First-principles data

1. ScCo<sub>4</sub>Ge<sub>6</sub> (space group R-3m, #166): r2SCAN cell volume (hexagonal axes) 470.2 Å³, number of atoms in the cell 33